First-principles data

Calculations on AlIn in P4/mmm, no. 123 with PET-MAD-S 1.6 (machine-learned potential) yield a unit-cell volume of 41.58 Å³ and a number of formula units Z of 1.